DFT results

LaScAl2O6 in P-3m1 by DFT-PBEsol -> unit-cell volume (10 atoms) 117.8 Å³, volume per atom 11.78 Å³
tetragonal ZrNiAgSi2 in I-4m2, #119 by DFT-HSE06 -> volume of the unit cell (Z = 2) 151.5 Å³
cubic LiPbSb in F-43m, #216 by DFT-PBEsol -> unit cell volume (12 atoms) 367.4 Å³, volume per atom 30.62 Å³
MoAg in Cmme by EAM (force field) -> conventional cell volume 134.1 Å³, number of atoms in the cell 8
orthorhombic CaMgGe3 in Pmn21, #31 by DFT (LDA) -> unit cell volume 238.4 Å³, number of formula units Z 2
Hg2TlAlCl4 in Cm by AM05 (remark: doubtful: it relaxed to a cell whose proportions differ from the given one's by over 8%) -> volume of the unit cell (16 atoms) 452.8 Å³
TaSTe in R3m by rVV10 -> conventional cell volume (hexagonal axes, Z = 3) 215.7 Å³
cubic SnPb3Te4 in Pm-3m, #221 by DFT-PBE -> unit cell volume (Z = 1) 277.7 Å³, volume per atom 34.71 Å³
triclinic SbSe2 in P-1, #2 by HSE06+D3 -> unit cell volume 170.9 Å³, number of atoms in the cell 6
tetragonal Pt2PdZn4 in I4/mmm, #139 by DFT-HSE06 -> cell volume (14 atoms) 219.7 Å³
hexagonal Co2BeZn in P-6m2, #187 by DFT-r2SCAN -> unit cell volume 42.92 Å³, number of formula units Z 1, volume per atom 10.73 Å³
SrZnSnSe4 in Ama2 by r2SCAN+rVV10 -> volume of the unit cell (28 atoms) 782.9 Å³, volume per atom 27.96 Å³
orthorhombic Hf6ZrSnO16 in Amm2, #38 by MACE-MPA-0 (machine-learned potential) -> unit cell volume 550.8 Å³, number of atoms in the cell 48
orthorhombic La2YTaO7 in Cmmm, #65 by PET-MAD-S 1.6 (machine-learned potential) -> cell volume V 322.6 Å³, number of atoms in the cell 22
triclinic Cu2MoO4 in P-1, #2 by DFT-r2SCAN -> unit cell volume 346.6 Å³, number of atoms in the cell 28, volume per atom 12.38 Å³
Ga7As3Sb4 in R3m by PET-MAD-S 1.6+D3(BJ) (machine-learned potential) -> unit cell volume (hexagonal axes) 1085 Å³, number of atoms in the cell 42
TeSe in P63/mmc by PET-OMAD-S (machine-learned potential) -> volume of the conventional unit cell 101.0 Å³, number of formula units Z 2
trigonal Mo2CClF in P3m1, #156 by vdW-DF-cx -> unit cell volume 71.80 Å³, number of formula units Z 1, volume per atom 14.36 Å³
orthorhombic Ba4Fe4O9 in Fmmm, #69 by r2SCAN+U -> volume of the unit cell 1051 Å³, number of atoms in the cell 68
tetragonal AuInF5 in P4/n, #85 by rVV10 -> conventional cell volume 216.3 Å³, number of formula units Z 2
cubic Fe2GeO4 in Fd-3m, #227 by HSEsol -> unit-cell volume (Z = 8) 580.7 Å³
tetragonal TiRuNiAl in P4mm, #99 by DFT-PBEsol -> unit cell volume 52.54 Å³, number of atoms in the cell 4
rhombohedral RaCd2I4F2 in R-3m, #166 by r2SCAN+rVV10 -> volume of the conventional unit cell (hexagonal axes, 27 atoms) 855.6 Å³
tetragonal CaCe(PO4)2 in I-4m2, #119 by r2SCAN+rVV10 -> unit cell volume (24 atoms) 293.8 Å³